DFT results

With DFT-r2SCAN, we obtain for tetragonal MgPd2In2 (P4/mbm, tetragonal) a convex hull distance ΔE_hull of 59 meV atom⁻¹, an energy of cohesion of 3.50 eV per atom, a DOS at EF of 0.21 per eV per atom, a γ_bare of 2.40 mJ/(mol K²) and a ρ_calc of 8.33 g/cm3.